Computed values

- Sn2Ca3 (P4/mbm): DFT (r2SCAN) enthalpy of formation -0.7 eV/atom